Computed values

CdZn2SeTe2 (P3m1)
functional: DFT-HSE06
unit-cell volume: 174.0 Å³
number of atoms in the cell: 6

HgTeCl (P-1)
functional: r2SCAN+D3(BJ)+SOC
unit-cell volume (6 atoms): 187.1 Å³
volume per atom: 31.18 Å³